Calculated properties

| formula | space group | theory | centre of the most intense infrared absorption band [cm^-1] | integrated IR intensity (strongest peak) [km/mol] | total IR intensity [km/mol] | largest ω_LO among the polar modes [cm^-1] |
|---|---|---|---|---|---|---|
| Na2Er2B2TeO10 | P21/c | DFT-r2SCAN | 1380 | 2883 | 12519 | 1468 |
| melilite-type Na2LiBe2F7 | - | DFT-r2SCAN | 929 | 821 | 3601 | 1026 |
| nowackiite (Cu6Zn3As4S12) | - | DFT-r2SCAN | 253 | 1580 | 4928 | 382 |
| Ga4AlSb5 | R3m | r2SCAN+rVV10 and r2SCAN | 224 | 462 | 1204 | 332 |
| SnV2O7 | Pa-3 | DFT-r2SCAN | 894 | 7142 | 12667 | 1046 |
| half-Heusler TiRhSb | - | DFT-r2SCAN | 230 | 1391 | 1481 | 279 |
| orthorhombic-I HfO2 | Pbca | DFT-r2SCAN | 345 | 622 | 3108 | 783 |
| MgZr(BO3)2 | R-3 | DFT-r2SCAN | 1215 | 5765 | 10394 | 1396 |
| Sr2Sn | Pnma | DFT-r2SCAN | 87 | 149 | 616 | 148 |
| AgCd2AlSe4 | I-42m | r2SCAN+rVV10 and r2SCAN | 353 | 645 | 1621 | 372 |
| SrBr2·H2O | Pnma | DFT-r2SCAN | 552 | 712 | 2436 | 3698 |
| NiMn2SnO6 | P1 | r2SCAN+U and HSE06 | 480 | 1801 | 7664 | 722 |
| FeSbSe | P21/c | DFT-r2SCAN | 268 | 837 | 2369 | 348 |
| Li2CeP2 | P-3m1 | DFT-r2SCAN | 316 | 1419 | 3527 | 410 |
| RbPt2S3 | R-3m | DFT-r2SCAN | 322 | 308 | 417 | 333 |
| CuMnF6 | R-3 | r2SCAN+U and HSE06 | 579 | 1554 | 2935 | 715 |